We ran vdW-DF-cx on CuAu-ordered CuAlSe2 (P-4m2) (-1.6% uniaxial strain along [110]) and found that its lowest zone-centre optic mode frequency (negative when imaginary) is 57.33 cm^-1. When TiNiAl3 (P3m1) is calculated with EAM (force field), the lowest zone-centre optic mode frequency (negative when imaginary) is 100.5 cm^-1. When MoGeSi (C2/c) is calculated with PBEsol, the lowest zone-centre optic mode frequency (negative when imaginary) is 125.1 cm^-1. When TiZn2Si (P4/mmm) (-1% isotropic strain within the (001) plane) is calculated with HSE06, the lowest zone-centre optic mode frequency (negative when imaginary) is 156.3 cm^-1. We ran r2SCAN on ordered AlAs0.5Sb0.5 (I-42d) and found that its lowest zone-centre optic mode frequency (negative when imaginary) is 84.52 cm^-1, its κl,avg (300 K) is 42.43 W/m·K, its in-plane (⊥ c) lattice thermal conductivity at 300 K is 43.02 W/m·K, its lattice thermal conductivity κL along c at 300 K is 41.25 W/m·K and its directionally averaged lattice thermal conductivity at 300 K without isotope scattering is 43.45 W/m·K. When NbTa2C2 (R-3m) is calculated with HSE06, the lowest zone-centre optic mode frequency (negative when imaginary) is 111.5 cm^-1. When SrCaCdTeO6 (Cm) is calculated with r2SCAN, the lowest zone-centre optic mode frequency (negative when imaginary) is 42.16 cm^-1, the orientationally averaged electronic relative permittivity εr,∞ is 3.826 and the orientationally averaged refractive index in the long-wavelength limit is 1.956. We ran PET-OMAD-S+D3(BJ) (machine-learned potential) on XeF2 (I4/mmm) (external pressure of 6 GPa) and found that its lowest zone-centre optic mode frequency (negative when imaginary) is 186.4 cm^-1. We ran PBEsol on Al5AsSb4 (I-4m2) and found that its lowest zone-centre optic mode frequency (negative when imaginary) is 51.22 cm^-1, its κl,avg (300 K) is 25.85 W/m·K, its in-plane (⊥ c) lattice thermal conductivity at 300 K is 29.31 W/m·K and its directionally averaged lattice thermal conductivity at 300 K without isotope scattering is 26.26 W/m·K. When NbRhPb (F-43m) is calculated with PET-OMAD-S (machine-learned potential), the lowest zone-centre optic mode frequency (negative when imaginary) is 162.0 cm^-1, the κl,avg (300 K) is 10.08 W/m·K and the directionally averaged lattice thermal conductivity at 300 K without isotope scattering is 10.10 W/m·K. When Y4Se3SCl4 (Fmm2) is calculated with PET-MAD-S 1.6+D3(BJ) (machine-learned potential), the lowest zone-centre optic mode frequency (negative when imaginary) is 61.62 cm^-1. We ran PET-MAD-S 1.6 (machine-learned potential) on W2SiC (Imm2) and found that its lowest zone-centre optic mode frequency (negative when imaginary) is 137.2 cm^-1. We ran PBEsol on Pb5S4Te (R-3m) (-2% biaxial strain in the (11-20) plane) and found that its lowest zone-centre optic mode frequency (negative when imaginary) is 30.80 cm^-1. When 1T-NbTe2 (P-3m1) is calculated with vdW-DF-C09, the lowest zone-centre optic mode frequency (negative when imaginary) is 113.6 cm^-1. When InAl4N3As2 (R3m) (constrained to the InGa4N3As2 lattice) is calculated with r2SCAN, the lowest zone-centre optic mode frequency (negative when imaginary) is 51.75 cm^-1. We ran r2SCAN+D3(BJ) on BiSBr (P21/m) (+1.6% isotropic strain within the (100) plane) and found that its lowest zone-centre optic mode frequency (negative when imaginary) is 37.81 cm^-1. When Ti7Ni6 (R-3m) is calculated with PET-OMat-S (machine-learned potential), the lowest zone-centre optic mode frequency (negative when imaginary) is 80.52 cm^-1. We ran PBEsol on LiFeHf2O6 (R3) (constrained to the LiFeTi2O6 lattice) and found that its lowest zone-centre optic mode frequency (negative when imaginary) is 131.0 cm^-1. When beta-As2Te3 (R-3m) (+1.6% biaxial strain in the (0001) plane, other dimensions held) is calculated with PET-OMAD-S+D3(BJ) (machine-learned potential), the lowest zone-centre optic mode frequency (negative when imaginary) is 59.70 cm^-1. When La3PdAl3Si2 (P-62m) is calculated with PET-OMat-S (machine-learned potential), the lowest zone-centre optic mode frequency (negative when imaginary) is 80.35 cm^-1. We ran MACE-MPA-0 (machine-learned potential) on NbNi (P4/mmm) and found that its lowest zone-centre optic mode frequency (negative when imaginary) is 105.8 cm^-1. When LaPtAs (I41md) (+1.5% isotropic strain within the (110) plane) is calculated with HSE06, the lowest zone-centre optic mode frequency (negative when imaginary) is 40.56 cm^-1. When HfRu2Si2 (I4/mmm) is calculated with r2SCAN, the lowest zone-centre optic mode frequency (negative when imaginary) is 85.49 cm^-1. We ran r2SCAN on Rb2LiBi (Cmcm) and found that its lowest zone-centre optic mode frequency (negative when imaginary) is 39.45 cm^-1.